crystal	symmetry	case	method	remark	magnetic moment per atom [μB/atom]
NbAlCo4	#216	-	TM	-	0.48
PdCrO2	R-3m	-	DFT-r2SCAN	in its own antiferromagnetic order	0.00
FeCoZn(100)	#107	11.4 Å film	DFT-PBEsol	-	1.32
CuNiFeKrS4	#147	-	r2SCAN+rVV10	-	0.28
Fe6GaGe	P4/mmm	-	WC	-	1.68
Fe4RhPd4	#139	-	DFT-r2SCAN	-	1.69
La5Sn2Bi	#140	-	DFT-r2SCAN	-	0.48
Cd3Cr9S16	#115	-	DFT-r2SCAN	-	1.00
PbSiP2	I-42d	-	HSE06+D3	-	0.00
MnSn2O2Cl2	#12	spins parallel	LDA+U	-	0.71
Fe4C2AsSe	#187	-	DFT-PBEsol	-	0.44
BaCu2O2	#141	-	HSEsol	-	0.00
TlTiVCl6	#15	-	r2SCAN+U+rVV10	-	0.00
Pb2Cu7(AsO4)6	#2	-	r2SCAN+U	-	0.03
Sr2(CO3)2Cl	C2/m	-	DFT-r2SCAN	-	0.09
Cr5SiB2	I4/mcm	-	DFT-r2SCAN	-	0.00
CsSrMn2Cl8	P-3	-	r2SCAN+U+rVV10	-	0.75
ScFe2AlO6	P4/mmm	-	HSEsol	-	0.80
BaSrCo2O6	#123	started as P4/m	DFT-PBEsol	-	0.52
LaCoGe2	#63	-	DFT-r2SCAN	-	0.00
La3Lu5Pd4	#123	-	DFT-r2SCAN	-	0.00
Cu2CrCl6	#146	-	vdW-DF2	-	0.22
Re3S3Se2Te	P3m1	-	HSE06+D3(BJ)	-	0.32
KV2Te3	P21/m	-	r2SCAN+rVV10	-	0.00
TbRu2B2	#139	-0.5% uniaxial strain along [110]	PBEsol+SOC	-	1.21
GeCu2O4	#15	-	DFT-r2SCAN	-	0.00
MnFe3PtNi3	#44	-1% biaxial strain in the (001) plane	DFT-PBEsol	-	1.49
orthorhombic perovskite TbFeO3	-	-	r2SCAN+D3	in its own antiferromagnetic order; 4f moments left out	0.00
FePtSbO6	#163	-	r2SCAN+U	-	0.00
MnPtO4	#14	-	r2SCAN+U	-	0.00
C20H26MnN4O12S2	#2	-	r2SCAN+rVV10	-	0.08
MnFeSi2O6	C2/c	-	r2SCAN+U	-	0.00